Nb₄BaNa₂O₈ (space group P6₃/mmc) by r2SCAN+rVV10 with independent particles and HSE06's gap, at long wavelengths -> long-wavelength birefringence in the independent-particle approximation 0.763, independent-particle refractive index in the long-wavelength limit 2.75
CsTeSe₃ (space group P2₁/c) by r2SCAN with independent particles and HSE06's gap, at long wavelengths -> long-wavelength birefringence in the independent-particle approximation 0.649, independent-particle refractive index in the long-wavelength limit 2.96